compound & symmetry & method & mean energy of a set of vacancies [eV] \\
\hline
Sc$_2$WAl$_3$ & R$\bar{3}$m & r2SCAN meta-GGA & 2.44 \\